DFT results

Calculations on tetragonal CsRbIrCl₄Br₂ in I-4m2, no. 119 with GAM yield a unit cell volume of 572.2 Å³ and a number of formula units Z of 2.
Calculations on TaCo5 in Cmmm with r²SCAN+rVV10 yield a conventional cell volume (12 atoms) of 138.5 Å³ and a volume per atom of 11.54 Å³.
Calculations on Ru2Ge3 in P-4c2 with PBE yield a conventional cell volume (Z = 4) of 312.4 Å³ and a volume per atom of 15.62 Å³.
Calculations on SiSeF8 in P-1 with r²SCAN+rVV10 yield a unit cell volume (Z = 2) of 296.8 Å³.
Calculations on Pb2FeMoO6 in Fm-3m with r²SCAN+rVV10 yield a unit cell volume of 496.8 Å³ and a number of atoms in the cell of 40.
Calculations on Co7Pt6 in R-3m with r²SCAN yield a unit cell volume (hexagonal axes) of 509.3 Å³, a number of formula units Z of 3 and a volume per atom of 13.06 Å³.
With r²SCAN, we obtain for monoclinic Mg₄Pt₃AuAl₂ in C2, no. 5 a conventional cell volume of 353.2 Å³ and a number of formula units Z of 2.
With PBEsol, we obtain for CsCl-type YZn a cell volume V of 43.58 Å³ and a number of atoms in the cell of 2.
Calculations on Te in Pm-3m with optB88-vdW yield a volume of the conventional unit cell of 33.60 Å³, a number of atoms in the cell of 1 and a volume per atom of 33.60 Å³.
With r²SCAN+U, we obtain for monoclinic Cu₃O₄ in P2₁, no. 4 a conventional cell volume of 140.8 Å³ and a number of atoms in the cell of 14.
Calculations on pyrite-type PtSb₂ with vdW-DF2 yield a unit cell volume (Z = 4) of 319.6 Å³.
Calculations on face-centered cubic Ir with r²SCAN yield a cell volume V (4 atoms) of 57.15 Å³.
With r²SCAN, we obtain for ScHf4NbTc2O in P4/mmm a unit cell volume of 156.0 Å³, a number of atoms in the cell of 9 and a volume per atom of 17.33 Å³.
With HSE06, we obtain for CdZn3S2Se2 in Cm a unit cell volume (16 atoms) of 365.8 Å³.
With PET-OMat-S (machine-learned potential), we obtain for monoclinic ordered Mg₀.₃₇₅Cd₀.₁₂₅Hg₀.₅Se in C2, no. 5 (remark: doubtful: it relaxed to a cell whose proportions differ from the given one's by over 8%) a cell volume of 907.7 Å³ and a number of atoms in the cell of 32.
Calculations on triclinic Sr₂AgF₇ in P-1, no. 2 with r²SCAN+rVV10 yield a volume of the unit cell (40 atoms) of 562.8 Å³.
With LDA, we obtain for B2 MgSc a conventional cell volume (Z = 1) of 43.43 Å³.
Calculations on trigonal Ga₂AlAs₃ in P3m1, no. 156 with GFN1-xTB (tight binding) yield a unit cell volume (Z = 1) of 139.3 Å³.
With r²SCAN+D3(BJ)-ATM, we obtain for trigonal AlGaI₆O₁₈ in P3, no. 143 a volume of the unit cell of 370.2 Å³, a number of formula units Z of 1 and a volume per atom of 14.24 Å³.
Calculations on tetragonal Li₂Ti₂NiPdIn₂ in P-4m2, no. 115 with r²SCAN yield a cell volume V (8 atoms) of 120.8 Å³.
With PET-MAD-S 1.6 (machine-learned potential), we obtain for trigonal VW₂Si₃C₆ in P3m1, no. 156 a unit cell volume of 134.9 Å³ and a number of atoms in the cell of 12.
With r²SCAN, we obtain for tetragonal Ca₄MgAu₅ in P4/mmm, no. 123 a conventional cell volume of 222.8 Å³ and a number of formula units Z of 1.
Calculations on orthorhombic MoNiAg₂Al₆ in Amm2, no. 38 with HSE06 yield a unit cell volume of 300.4 Å³, a number of formula units Z of 2 and a volume per atom of 15.02 Å³.
Calculations on monoclinic Ca₇Mn₁₆BeAs₁₆ in Cm, no. 8 with HSE06 yield a volume of the conventional unit cell (80 atoms) of 1769 Å³ and a volume per atom of 22.11 Å³.
Calculations on rhombohedral BaTi₆O₁₂ in R-3, no. 148 with r²SCAN yield a unit-cell volume (hexagonal axes, 57 atoms) of 670.3 Å³.
With BEEF-vdW, we obtain for tetragonal AuGaTe₂ in I-42d, no. 122 a unit cell volume (Z = 4) of 511.9 Å³.
With r²SCAN, we obtain for LiInSi in F-43m a cell volume V (Z = 4) of 241.9 Å³.
Calculations on rhombohedral Mg₄Ti₃N₆ in R-3m, no. 166 with r²SCAN yield a cell volume (hexagonal axes) of 414.2 Å³, a number of formula units Z of 3 and a volume per atom of 10.62 Å³.
With MACE-MPA-0 (machine-learned potential), we obtain for orthorhombic K₂O in Pnma, no. 62 a unit-cell volume (Z = 4) of 261.3 Å³.
With HSE06, we obtain for VIr3 in Pm-3m a unit cell volume of 54.45 Å³ and a number of atoms in the cell of 4.
With r²SCAN, we obtain for Gd2PuO6 in P-3m1 a unit cell volume of 117.5 Å³ and a number of formula units Z of 1.
With PET-OMat-S+D3(BJ) (machine-learned potential), we obtain for monoclinic ordered LaPtI₀.₅Br₀.₅ in C2/m, no. 12 a cell volume V (24 atoms) of 733.5 Å³.